[r2SCAN] ScPdAuGa (space group F-43m, cubic): wavelength of the dip in reflectivity = 440 nm, R_min at the reflectivity dip = 32 %